Computed values

Formula, Symmetry, Method, Result
As4Rh4Ti2Zr, Pm, r2SCAN, energy above hull 108 meV/atom; cohesive energy 5.25 eV/atom; states at Fermi level 0.70 per eV per atom; unenhanced Sommerfeld coefficient 18.3 mJ/(mol K²); density 8.20 g/cm³
Co6MgZr5, Immm, r2SCAN, energy above hull 4 meV/atom; cohesive energy 5.15 eV/atom; states at Fermi level 0.38 per eV per atom; unenhanced Sommerfeld coefficient 10.7 mJ/(mol K²); density 7.19 g/cm³
NbPdTi, P-3m1, r2SCAN, energy above hull 67 meV/atom; cohesive energy 5.38 eV/atom; states at Fermi level 0.85 per eV per atom; unenhanced Sommerfeld coefficient 5.97 mJ/(mol K²); density 8.52 g/cm³
GeS5Sc5, C2/m, r2SCAN, energy above hull 6 meV/atom; cohesive energy 5.50 eV/atom; states at Fermi level 0.21 per eV per atom; unenhanced Sommerfeld coefficient 5.4 mJ/(mol K²); density 3.48 g/cm³
Co2Pt, Immm, r2SCAN, energy above hull 71 meV/atom; cohesive energy 5.10 eV/atom; states at Fermi level 0.98 per eV per atom; unenhanced Sommerfeld coefficient 6.93 mJ/(mol K²); density 13.84 g/cm³; formation energy with spin-orbit coupling -0.048 eV/atom
Cs3Pa2S7, Cmmm, r2SCAN+rVV10, energy above hull 56 meV/atom; cohesive energy 4.81 eV/atom; states at Fermi level 0.45 per eV per atom; unenhanced Sommerfeld coefficient 12.6 mJ/(mol K²); density 4.88 g/cm³; formation energy with spin-orbit coupling -1.685 eV/atom
Ag2F6La, C2/m, r2SCAN, energy above hull 88 meV/atom; cohesive energy 4.28 eV/atom; states at Fermi level 0.24 per eV per atom; unenhanced Sommerfeld coefficient 5.13 mJ/(mol K²); density 5.83 g/cm³
FeO8Os2, P-3, r2SCAN+rVV10, energy above hull 164 meV/atom; cohesive energy 5.14 eV/atom; states at Fermi level 0.45 per eV per atom; unenhanced Sommerfeld coefficient 11.8 mJ/(mol K²); density 5.85 g/cm³; formation energy with spin-orbit coupling -1.062 eV/atom
AuHfNTi, Cmcm, r2SCAN, energy above hull 0.0 meV/atom; cohesive energy 6.13 eV/atom; states at Fermi level 0.28 per eV per atom; unenhanced Sommerfeld coefficient 2.68 mJ/(mol K²); density 12.64 g/cm³; formation energy with spin-orbit coupling -1.337 eV/atom
Cu2Sc2Zn, P4/mbm, r2SCAN, energy above hull 41 meV/atom; cohesive energy 3.73 eV/atom; states at Fermi level 0.80 per eV per atom; unenhanced Sommerfeld coefficient 9.40 mJ/(mol K²); density 5.58 g/cm³
Mg2NiPd9, P4/mmm, r2SCAN, energy above hull 31 meV/atom; cohesive energy 4.05 eV/atom; states at Fermi level 0.97 per eV per atom; unenhanced Sommerfeld coefficient 27.4 mJ/(mol K²); density 9.97 g/cm³
Au2GdIn, Fm-3m, r2SCAN, energy above hull 0.0 meV/atom; cohesive energy 4.06 eV/atom; states at Fermi level 0.41 per eV per atom; unenhanced Sommerfeld coefficient 3.88 mJ/(mol K²); density 12.92 g/cm³; formation energy with spin-orbit coupling -0.745 eV/atom
Sr2MnRh4Ge3, P-4m2, r2SCAN, energy above hull 12 meV/atom; cohesive energy 4.75 eV/atom; states at Fermi level 0.38 per eV per atom; unenhanced Sommerfeld coefficient 8.9 mJ/(mol K²); density 7.64 g/cm³
FeRu3Y2, R-3m, r2SCAN, energy above hull 0.0 meV/atom; cohesive energy 5.56 eV/atom; states at Fermi level 0.74 per eV per atom; unenhanced Sommerfeld coefficient 10.56 mJ/(mol K²); density 8.53 g/cm³
La2Ga3, Cmce, r2SCAN, energy above hull 100 meV/atom; cohesive energy 3.94 eV/atom; states at Fermi level 0.57 per eV per atom; unenhanced Sommerfeld coefficient 6.70 mJ/(mol K²); density 6.60 g/cm³
Ba5Au2Sn, I4/mcm, r2SCAN, energy above hull 27 meV/atom; cohesive energy 3.21 eV/atom; states at Fermi level 0.76 per eV per atom; unenhanced Sommerfeld coefficient 14.24 mJ/(mol K²); density 6.29 g/cm³; formation energy with spin-orbit coupling -0.678 eV/atom
ScIr6Al5, Immm, r2SCAN, energy above hull 3 meV/atom; cohesive energy 6.45 eV/atom; states at Fermi level 0.16 per eV per atom; unenhanced Sommerfeld coefficient 4.6 mJ/(mol K²); density 13.28 g/cm³; formation energy with spin-orbit coupling -1.028 eV/atom
MgRhIrZn, F-43m, r2SCAN, energy above hull 93 meV/atom; cohesive energy 4.27 eV/atom; states at Fermi level 0.58 per eV per atom; unenhanced Sommerfeld coefficient 5.44 mJ/(mol K²); density 11.4 g/cm³; formation energy with spin-orbit coupling -0.329 eV/atom
Ti6Rh2Al, C2/m, r2SCAN, energy above hull 86 meV/atom; cohesive energy 5.21 eV/atom; states at Fermi level 0.96 per eV per atom; unenhanced Sommerfeld coefficient 20.34 mJ/(mol K²); density 6.11 g/cm³
CoCrS2, P-4m2, r2SCAN+rVV10, energy above hull 213 meV/atom; cohesive energy 4.34 eV/atom; states at Fermi level 0.24 per eV per atom; unenhanced Sommerfeld coefficient 2.28 mJ/(mol K²); density 4.06 g/cm³
Ag13Al2, P-1, r2SCAN, energy above hull 21 meV/atom; cohesive energy 2.99 eV/atom; states at Fermi level 0.26 per eV per atom; unenhanced Sommerfeld coefficient 9.2 mJ/(mol K²); density 9.50 g/cm³
Fe4TaV, F-43m, r2SCAN, energy above hull 100 meV/atom; cohesive energy 5.23 eV/atom; states at Fermi level 0.89 per eV per atom; unenhanced Sommerfeld coefficient 12.60 mJ/(mol K²); density 9.78 g/cm³; formation energy with spin-orbit coupling -0.018 eV/atom
BaGa2IrZn, P4/mmm, r2SCAN, energy above hull 0.0 meV/atom; cohesive energy 3.82 eV/atom; states at Fermi level 0.61 per eV per atom; unenhanced Sommerfeld coefficient 7.15 mJ/(mol K²); density 7.78 g/cm³; formation energy with spin-orbit coupling -0.553 eV/atom
Pd5SiBi, P4/mmm, r2SCAN, energy above hull 3 meV/atom; cohesive energy 4.38 eV/atom; states at Fermi level 0.38 per eV per atom; unenhanced Sommerfeld coefficient 6.16 mJ/(mol K²); density 11.14 g/cm³; formation energy with spin-orbit coupling -0.426 eV/atom
Al7Hf3, C2/m, r2SCAN, energy above hull 44 meV/atom; cohesive energy 4.86 eV/atom; states at Fermi level 0.37 per eV per atom; unenhanced Sommerfeld coefficient 8.8 mJ/(mol K²); density 6.97 g/cm³; formation energy with spin-orbit coupling -0.438 eV/atom
Ca2Ni3Si2, C2/m, r2SCAN, energy above hull 52 meV/atom; cohesive energy 4.44 eV/atom; states at Fermi level 0.49 per eV per atom; unenhanced Sommerfeld coefficient 8.05 mJ/(mol K²); density 4.39 g/cm³
AlCo2InMn2Ni2, P-4m2, r2SCAN, energy above hull 42 meV/atom; cohesive energy 4.22 eV/atom; states at Fermi level 0.27 per eV per atom; unenhanced Sommerfeld coefficient 5.12 mJ/(mol K²); density 7.99 g/cm³
Cu7Si2, P-3m1, r2SCAN, energy above hull 57 meV/atom; cohesive energy 4.09 eV/atom; states at Fermi level 0.24 per eV per atom; unenhanced Sommerfeld coefficient 5.04 mJ/(mol K²); density 7.93 g/cm³
CuPt4Se8, F-43m, r2SCAN, energy above hull 22 meV/atom; cohesive energy 4.01 eV/atom; states at Fermi level 0.39 per eV per atom; unenhanced Sommerfeld coefficient 12.0 mJ/(mol K²); density 8.58 g/cm³; formation energy with spin-orbit coupling -0.395 eV/atom
Al4Ir5Mo, P4/mmm, r2SCAN, energy above hull 22 meV/atom; cohesive energy 6.44 eV/atom; states at Fermi level 0.18 per eV per atom; unenhanced Sommerfeld coefficient 4.3 mJ/(mol K²); density 14.15 g/cm³; formation energy with spin-orbit coupling -0.852 eV/atom
Si4V5, P41212, r2SCAN, energy above hull 77 meV/atom; cohesive energy 5.18 eV/atom; states at Fermi level 0.72 per eV per atom; unenhanced Sommerfeld coefficient 15.21 mJ/(mol K²); density 5.13 g/cm³
Lu7Ni2Te2, Imm2, r2SCAN, energy above hull 0.0 meV/atom; cohesive energy 4.72 eV/atom; states at Fermi level 0.69 per eV per atom; unenhanced Sommerfeld coefficient 18.0 mJ/(mol K²); density 9.91 g/cm³; formation energy with spin-orbit coupling -0.703 eV/atom